Ag1 Sc1 Zr2 (Pmma) / DFT-r2SCAN / electric field gradient Vzz at Sc -1.94 ×10²¹ V/m² / asymmetry parameter of the electric field gradient at Sc 0.22 / magnitude of e²qQ/h at the Sc site 10.3 MHz / highest nuclear quadrupole resonance frequency of scandium 2.20 MHz / electric field gradient Vzz at Ag -0.39 ×10²¹ V/m² / asymmetry parameter of the electric field gradient at Ag 0.10